Simulation summary

With HSE06+D3, we obtain for C4Cl6 [C2/m] a computed bandgap energy of 5.84 eV.

With r2SCAN, we obtain for Mo3Rh5 [Amm2] an imaginary part of the interband dielectric function at 0.5 eV of 143, an imaginary part of the interband dielectric function at 0.75 eV of 85, an imaginary part of the interband dielectric function at 1 eV of 67, an imaginary part of the interband dielectric function at 1.25 eV of 50, an imaginary part of the interband dielectric function at 1.5 eV of 49 and an imaginary part of the interband dielectric function at 2 eV of 44.

Calculations on MgTi3O6 [R-3] with r²SCAN+U yield a mean Bader effective charge QB of Mg of 1.76 e, a mean Bader effective charge QB of Ti of 2.15 e and a mean Bader effective charge QB of O of -1.37 e.

Calculations on Th2Rb2Se5 [Cmce] with r²SCAN+rVV10 yield a shortest Th–Se distance of 2.89 Å and a shortest Rb–Se distance of 3.40 Å.